{"formula": "Rb2AlH2F3", "sg": "Cmmm", "case": "(110) surface", "xc": "DFT-r2SCAN", "γ_surf [J m-2]": 0.27}